Researchers measured MoC (nearly stoichiometric, composition closest to 1:1) and found that its Sommerfeld coefficient is 4.4 mJ/(mol K²). When CoS2 is measured, the Sommerfeld coefficient is 21 mJ/(mol K²).